First-principles data

Crystal, Symmetry, Method, Quadrupole asymmetry parameter for germanium, Magnitude of the Ge quadrupole coupling constant [MHz], Highest-frequency Ge NQR line [MHz]
LiLa3GeS7, No. 173, r²SCAN, 0.00, 11.5, 1.91